Calculated properties

Cs₂TlVF₆ (space group R3̄m) / r²SCAN+U / Curie Weiss temperature: -0.17 K
Sc₂Co₃Ru (space group P6₃/mmc) / r²SCAN / Curie Weiss temperature: 1400 K
LiMnInCl6 (space group P42nm) / r²SCAN+U / Curie Weiss temperature: -8.5 K
CsYMnCl₆ (space group P312) / r²SCAN+U+rVV10 / Curie Weiss temperature: -0.48 K
copper cobalt germanium sulfide (space group I4̄2m) / r²SCAN / Curie Weiss temperature: -121 K
Ca₃Mn₂Cu₂As₄ (space group P3̄m1) / r²SCAN / Curie Weiss temperature: -1710 K
C₁₂H₈Cu₃N₁₄O₆ (space group P1̄) / r²SCAN+rVV10 / Curie Weiss temperature: 58 K
RbSrMnO₄ (space group P2₁2₁2₁) / r²SCAN+U / Curie Weiss temperature: 4.0 K
CaFe2O(BO3)2 (space group R32) / r²SCAN+U / Curie Weiss temperature: -680 K
K₃NaCr₂Cl₉ (space group P3̄m1) / r²SCAN+U+rVV10 / Curie Weiss temperature: 217 K
NbCo₃Ga₂ (space group P4/mmm) / r²SCAN / Curie Weiss temperature: -344 K
Na₂NiPdF₈ (space group Cmmm) / r²SCAN+U / Curie Weiss temperature: -0.060 K